Ba2AgSb3 (space group No. 69) was studied in r2SCAN+rVV10, where its permittivity at 633 nm (ε1) equals 6.4 and its permittivity at 633 nm (ε2) equals 13.

Within DFT-r2SCAN, RhAl5 (space group Pmma) is found to have a permittivity at 633 nm (ε1) of -7.7 and a permittivity at 633 nm (ε2) of 37.

Y8AsTe4S3 (space group No. 166) was studied in r2SCAN+rVV10, where its permittivity at 633 nm (ε1) equals 0.83 and its permittivity at 633 nm (ε2) equals 13.

Within DFT-r2SCAN, Ru2Pt (space group I4/mmm) is found to have a permittivity at 633 nm (ε1) of -34 and a permittivity at 633 nm (ε2) of 47.

RhSnSb (space group No. 14) was studied in DFT-r2SCAN, where its permittivity at 633 nm (ε1) equals 17 and its permittivity at 633 nm (ε2) equals 18.

Ba2CuGa3Al4 (space group No. 115) was studied in DFT-r2SCAN, where its permittivity at 633 nm (ε1) equals 2.7 and its permittivity at 633 nm (ε2) equals 26.

Within DFT-r2SCAN, Ca3PdPt8 (space group No. 160) is found to have a permittivity at 633 nm (ε1) of -9.0 and a permittivity at 633 nm (ε2) of 22.

Within DFT-r2SCAN, Zr2Pd2Ag (space group P4/mbm) is found to have a permittivity at 633 nm (ε1) of 2.9 and a permittivity at 633 nm (ε2) of 16.

Within DFT-r2SCAN, Pd4Cu5As (space group No. 12) is found to have a permittivity at 633 nm (ε1) of -9.0 and a permittivity at 633 nm (ε2) of 18.

Within DFT-r2SCAN, Ti2Co3Ge2 (space group No. 160) is found to have a permittivity at 633 nm (ε1) of 20 and a permittivity at 633 nm (ε2) of 26.

HfTa5C5 (space group No. 12) was studied in DFT-r2SCAN, where its permittivity at 633 nm (ε1) equals 5.5 and its permittivity at 633 nm (ε2) equals 18.

Y8Ge3BiTe4 (space group No. 166) was studied in r2SCAN+rVV10, where its permittivity at 633 nm (ε1) equals 7.6 and its permittivity at 633 nm (ε2) equals 12.